* Zn4Se3S (R3m): r2SCAN meta-GGA unit-cell volume (hexagonal axes) 526.1 Å³, number of formula units Z 3, volume per atom 21.92 Å³
* rhombohedral InGa5B2Sb8 (R3m, #160): r2SCAN meta-GGA unit-cell volume (hexagonal axes) 1290 Å³, number of formula units Z 3
* CoAu2CuSn2 (C2/m): PET-OMat-S (machine-learned potential) unit-cell volume (Z = 2) 218.1 Å³
* hexagonal AlMo4N5 (P6_3/mmc, #194): r2SCAN meta-GGA unit-cell volume (Z = 2) 194.4 Å³
* HfSc3Ti4P4 (I4mm): r2SCAN meta-GGA unit-cell volume 393.8 Å³, number of atoms in the cell 24
* monoclinic C6H6OS4 (Cc, #9): r²SCAN+rVV10 unit-cell volume (68 atoms) 854.1 Å³
* Ga2PN (P-4m2): PET-OMAD-S (machine-learned potential) unit-cell volume 61.41 Å³, number of atoms in the cell 4
* trigonal Rb4AlIn3Bi4H4 (P3m1, #156): MACE-MPA-0 (machine-learned potential) unit-cell volume 500.4 Å³, number of formula units Z 1